CoAg5 (Cmmm) | DFT (r2SCAN) (remark: not the ground state) | lowest optical-branch frequency at the BZ center (negative for an imaginary mode) 81.51 cm-1
trigonal BaMg5Bi4 (P-3m1), vacant magnesium site, 1b lattice site, (x, y, z) = (0, 0, 0.5), growth limit where this defect forms most easily | r2SCAN+rVV10 with HSE06 band edges | energy of defect formation with the Fermi level at the gap centre 0.67 eV